r²SCAN with the gap of HSE06, with independent particles run on spinel ZnIn2O4 [Fd-3m] finished: highest principal refractive index at 633 nm = 2.01